Calculated properties

Task: estimate the r2SCAN meta-GGA result for Ti2IrB2 [P4/mbm].
Answer: ε″ (interband, 3 eV) 23 and ε″ (interband, 5 eV) 11

Q: What does r2SCAN meta-GGA give for Y3RhGa3Ge2 [P-62m]?
A: The ε″ (interband, 3 eV) is 19 and the ε″ (interband, 5 eV) is 8.7.

Task: estimate the r2SCAN meta-GGA result for ThNi2 [P6/mmm].
Answer: ε″ (interband, 0.5 eV) 44, ε″ (interband, 0.75 eV) 37, ε″ (interband, 1 eV) 31, ε″ (interband, 1.25 eV) 34, ε″ (interband, 1.5 eV) 39 and ε″ (interband, 2 eV) 26

Task: estimate the r2SCAN meta-GGA result for La6Mg5Al [Cmmm].
Answer: ε″ (interband, 0.5 eV) 42, ε″ (interband, 0.75 eV) 29, ε″ (interband, 1 eV) 34, ε″ (interband, 1.25 eV) 35, ε″ (interband, 1.5 eV) 30 and ε″ (interband, 2 eV) 20

Task: estimate the r2SCAN meta-GGA result for Sr2Ru2Ge2C [C2/m].
Answer: ε″ (interband, 3 eV) 10 and ε″ (interband, 5 eV) 5.9

Task: estimate the r2SCAN meta-GGA result for CuAu6Zn2 [P42/mnm].
Answer: ε″ (interband, 0.5 eV) 85, ε″ (interband, 0.75 eV) 37, ε″ (interband, 1 eV) 17, ε″ (interband, 1.25 eV) 11, ε″ (interband, 1.5 eV) 7.6 and ε″ (interband, 2 eV) 3.8

Q: What does r2SCAN meta-GGA give for FeAl2 [Fd-3m]?
A: The ε″ (interband, 3 eV) is 20 and the ε″ (interband, 5 eV) is 13.

Task: estimate the r2SCAN meta-GGA result for MgAg2Ga3 [Cmmm].
Answer: ε″ (interband, 0.5 eV) 142, ε″ (interband, 0.75 eV) 106, ε″ (interband, 1 eV) 51, ε″ (interband, 1.25 eV) 39, ε″ (interband, 1.5 eV) 33 and ε″ (interband, 2 eV) 14